CuGe2P3 (Cc, #9), T/K = 600 by r2SCAN → cubic forces at classical thermal displacements percent of harmonic 22, four phonon percent of heat carrying phonons scattering 17
luzonite Ga0.75Al0.25As, T/K = 300 by r2SCAN → cubic forces at classical thermal displacements percent of harmonic 16, four phonon percent of heat carrying phonons scattering 10, tunnelling percent of conductivity 1
ZnIn2SnO6 (R3, #146), T/K = 300 by r2SCAN → cubic forces at classical thermal displacements percent of harmonic 16, four phonon percent of heat carrying phonons scattering 8, tunnelling percent of conductivity 4
Ba3B2S6 (C2/c, #15), T/K = 300 by r²SCAN+rVV10 → cubic forces at classical thermal displacements percent of harmonic 17, four phonon percent of heat carrying phonons scattering 7, tunnelling percent of conductivity 9
Ca2OTe (P4/nmm), at 300 K by r2SCAN → cubic forces at classical thermal displacements percent of harmonic 17, four phonon percent of heat carrying phonons scattering 13, tunnelling percent of conductivity 4
Zn2(SeO3)F2 (Pnma, #62), T/K = 300 by r2SCAN → cubic forces at classical thermal displacements percent of harmonic 16, four phonon percent of heat carrying phonons scattering 6, tunnelling percent of conductivity 15
Gd4Hf3O12 (P-1, #2), T/K = 300 by r2SCAN → cubic forces at classical thermal displacements percent of harmonic 14, four phonon percent of heat carrying phonons scattering 4, tunnelling percent of conductivity 7
MgFeP2O7 (P-1, #2), T/K = 300 by r²SCAN+U → cubic forces at classical thermal displacements percent of harmonic 13, four phonon percent of heat carrying phonons scattering 9, tunnelling percent of conductivity 8
caesium hexachloroplumbate(IV) (Fm-3m, #225), T/K = 300 by r²SCAN+rVV10 → cubic forces at classical thermal displacements percent of harmonic 25, four phonon percent of heat carrying phonons scattering 14, tunnelling percent of conductivity 17
AgTaWO6 (R3, #146), T/K = 600 by r2SCAN → cubic forces at classical thermal displacements percent of harmonic 21, four phonon percent of heat carrying phonons scattering 18, tunnelling percent of conductivity 30
MgCoCr4O8 (F-43m), at 300 K by r²SCAN+U → cubic forces at classical thermal displacements percent of harmonic 15, four phonon percent of heat carrying phonons scattering 4, tunnelling percent of conductivity 1
Sr4SnSe5 (I4, #79), T/K = 300 by r²SCAN+rVV10 → cubic forces at classical thermal displacements percent of harmonic 20, four phonon percent of heat carrying phonons scattering 17, tunnelling percent of conductivity 11
BaDyCuTe3 (Cmcm, #63), T/K = 600 by r²SCAN+rVV10 → cubic forces at classical thermal displacements percent of harmonic 30, four phonon percent of heat carrying phonons scattering 22, tunnelling percent of conductivity 21
erbium ruthenate (Fd-3m, #227), T/K = 600 by r2SCAN → cubic forces at classical thermal displacements percent of harmonic 19, four phonon percent of heat carrying phonons scattering 18, tunnelling percent of conductivity 27
CoCrSbO6 (P42nm), at 600 K by r²SCAN+U → cubic forces at classical thermal displacements percent of harmonic 18, four phonon percent of heat carrying phonons scattering 4, tunnelling percent of conductivity 7
ThB4O8 (C2/c, #15), T/K = 600 by r2SCAN → cubic forces at classical thermal displacements percent of harmonic 14, four phonon percent of heat carrying phonons scattering 6, tunnelling percent of conductivity 16
BaW2O6 (C2/m, #12), T/K = 600 by r²SCAN+U → cubic forces at classical thermal displacements percent of harmonic 22, four phonon percent of heat carrying phonons scattering 14, tunnelling percent of conductivity 19
CaLa2ZrO6 (R3), at 600 K by r2SCAN → cubic forces at classical thermal displacements percent of harmonic 21, four phonon percent of heat carrying phonons scattering 8, tunnelling percent of conductivity 21
tetragonal TlInTe2 (I4/mcm), at 300 K by r²SCAN+rVV10 → cubic forces at classical thermal displacements percent of harmonic 22, four phonon percent of heat carrying phonons scattering 30, tunnelling percent of conductivity 11
trirutile Cr2WO6, T/K = 600 by r²SCAN+U → cubic forces at classical thermal displacements percent of harmonic 20, four phonon percent of heat carrying phonons scattering 6, tunnelling percent of conductivity 5
perovskite YTiO3, T/K = 600 by r²SCAN+U → cubic forces at classical thermal displacements percent of harmonic 20, four phonon percent of heat carrying phonons scattering 11, tunnelling percent of conductivity 23
LiRhS2 (P-3m1), at 600 K by r2SCAN → cubic forces at classical thermal displacements percent of harmonic 24, four phonon percent of heat carrying phonons scattering 21, tunnelling percent of conductivity 5
LaBiSnO6 (P-31c, #163), T/K = 600 by r2SCAN → cubic forces at classical thermal displacements percent of harmonic 21, four phonon percent of heat carrying phonons scattering 7, tunnelling percent of conductivity 13
Ba2V3O9 (P2_1, #4), T/K = 300 by r²SCAN+U → cubic forces at classical thermal displacements percent of harmonic 15, four phonon percent of heat carrying phonons scattering 23, tunnelling percent of conductivity 43